Computed values

With DFT-r2SCAN, we obtain for Zr2CoNi (space group Amm2) a bulk modulus B of 138 GPa. With r²SCAN+U+rVV10, we obtain for inverse spinel NiAl2O4 (space group Imma) a bulk modulus B of 230 GPa. Calculations on CaCuSi4O10 (space group P4/ncc) with r²SCAN+U yield a bulk modulus B of 110 GPa. With PET-OMat-S (machine-learned potential), we obtain for ZnTaNi2 (space group P4/mmm) a bulk modulus B of 170 GPa.